Calculated properties

With r2SCAN meta-GGA, we obtain for Al$_{2}$AuCr (#123) a shortest Au–Al distance of 2.75 Å and a shortest Cr–Al distance of 2.75 Å.
With r2SCAN meta-GGA, we obtain for Mo$_{3}$TiTa$_{2}$ (#123) a N(E) within ~0.2 eV of E$_{F}$ of 1.104 states/eV per atom, an isotropically averaged Drude plasma energy of 7.363 eV, an intraband plasma frequency ω$_{p}$ (E ∥ ab) of 7.585 eV, an intraband plasma frequency ω$_{p}$ (E ∥ c) of 6.896 eV, a ⟨ρλ⟩ (orientational average) of 5.631 10⁻¹⁶ Ω m² and a ρλ figure of merit for basal-plane transport of 5.293 10⁻¹⁶ Ω m².
With r²SCAN+rVV10 with HSE06 band edges, we obtain for C2/c Nb2O5(001) on Pnma SrH2(001) a hole barrier from Nb$_{2}$O$_{5}$ into SrH$_{2}$ of -2.14 eV and an electron barrier from SrH$_{2}$ into Nb$_{2}$O$_{5}$ of -2.24 eV.
Calculations on FeGeSbO$_{6}$ (#102) with r²SCAN+U and HSE06 yield a maximum thickness-shear-mode (TSM) coupling coefficient k² of 0.0 %, a largest effective transverse piezoelectric coefficient of a clamped film of 0.10 C m⁻² and a max. energy harvesting FoM of 0.08 GPa.
Calculations on an In vacancy defect (Vac$_{In}$) in SnIn$_{2}$ZnP$_{4}$ (#121) with r²SCAN with HSE06 band edges yield a (1+/0) level relative to the valence band maximum of 1.11 eV and a donor ionization energy (1+/0) of 0.35 eV.
Calculations on Cr$_{3}$CoMg$_{2}$S$_{8}$ (#166) (300 K) with r2SCAN meta-GGA yield a κ$_{ph}$ of 20 W/m-K, an isotopically pure lattice thermal conductivity of 21 W/m-K, a lattice thermal conductivity κ$_{L}$ for 100 nm grains of 8.9 W/m-K, a lattice heat diffusivity of 10 mm²/s, a volumetric specific heat at constant volume of 1.97 MJ/(m³ K) and a specific-heat-weighted anharmonic phonon linewidth in percent of frequency of 0.44.
With WC, we obtain for NiZnH$_{3}$ (#221) a N(E) within ~0.2 eV of E$_{F}$ of 0.293 states/eV per atom.
With r²SCAN+U, we obtain for CoS$_{2}$O$_{8}$ (#1) an electron m* at 23° relative to [111] of 34 m₀.
Calculations on GaCo$_{4}$Fe$_{3}$ (#123) with r2SCAN meta-GGA yield a net magnetization of 1.87 μ_B/atom.
Calculations on InAu$_{6}$Mg (#139) with r2SCAN meta-GGA yield a volume per atom of 18.2 Å3/atom.
Calculations on Mn$_{2}$TaTi (#123) with r2SCAN meta-GGA yield a shortest Ti–Mn distance of 2.60 Å and a shortest Ta–Mn distance of 2.61 Å.
Calculations on free holes in Al$_{2}$BaP$_{2}$ (#14) with r²SCAN with spin–orbit coupling (remark: The undoped crystal's own electrons and holes change the coefficient by 10 μV/K or more up to 10¹⁸ per cm³ at 900 K, and the second set's often at heavier doping and lower temperature too. Those values hang on the gap, and on giving electrons and holes the same relaxation time. r2SCAN usually makes a gap too narrow. HSE06 gives these bands a gap of 1.56 eV) yield a thermoelectric power at 300 K and a carrier density of 1e+18 cm⁻³ of 588 μV K⁻¹, a thermoelectric power at 300 K and a carrier density of 1e+19 cm⁻³ of 390 μV K⁻¹, a thermoelectric power at 300 K and a carrier density of 1e+20 cm⁻³ of 194 μV K⁻¹ and a thermoelectric power at 300 K and a carrier density of 1e+21 cm⁻³ of 41 μV K⁻¹.